DFT-r2SCAN run on GdPaRh2 [P2_1/m], recoil-free γ-ray resonance absorption by gadolinium-155 finished: Gd IS (vs. SmPd3 source) = 0.15 mm/s, Gd quadrupole coupling constant = 1.26 mm/s, main component V_zz of the EFG tensor at Gd = 2.86 ×10²¹ V/m², Gd-site field-gradient asymmetry parameter = 0.98
DFT-r2SCAN run on GdIrSi3 [I4mm], recoil-free γ-ray resonance absorption by gadolinium-155 finished: Gd IS (vs. SmPd3 source) = 0.65 mm/s, Gd quadrupole coupling constant = 1.82 mm/s, main component V_zz of the EFG tensor at Gd = 4.14 ×10²¹ V/m², Gd-site field-gradient asymmetry parameter = 0.00